DFT results

In experiments on undoped GaP0.5As0.5 (alloy, F-43m), the band gap is 2.05 eV. PBEsol gives the point defect Al_Ga (site 3 of 4) in triclinic ordered GaP0.5As0.5 (#1) (biaxial ε∥ = +2% in (010) ({110} in cubic indices), 1/16 substitution) a computed widest band gap in the vicinity of the Fermi level of 0.743 eV and a computed HOMO-LUMO gap of 0.743 eV. rev-vdW-DF2 gives orthorhombic PbSn5SiO8 (#44) (distant dopant pair) a computed widest band gap in the vicinity of the Fermi level of 1.457 eV and a computed HOMO-LUMO gap of 1.457 eV. DD-RSH-CAM+SOC gives trigonal Ga4SrBaO8 (#162) a computed widest band gap in the vicinity of the Fermi level of 6.524 eV and a computed HOMO-LUMO gap of 6.524 eV. HSE06 gives Zn substituting for Cd in MgCd2O3 (Cmc21) (1 in 12) a computed widest band gap in the vicinity of the Fermi level of 2.322 eV and a computed HOMO-LUMO gap of 2.322 eV.